Task: estimate the DFT-PBEsol result for orthorhombic Nb₂MgS₄ (Pnnm).
Answer: volume of the conventional unit cell 247.0 Å³, number of formula units Z 2 and volume per atom 17.64 Å³

Task: estimate the r2SCAN+rVV10 result for tetragonal ZnFe₂Ti₃ (P4/mmm).
Answer: volume of the conventional unit cell (Z = 1) 80.32 Å³